First-principles data

formula; space group; method; result
Np₄S₁₀U; I4/m, no. 87; r²SCAN; μ0M 0.48 T
AlBN₂; Pmm2, no. 25; rev-vdW-DF2; directional harmonic mean hole mass ⟨1/mh*⟩⁻¹ 1.627 mₑ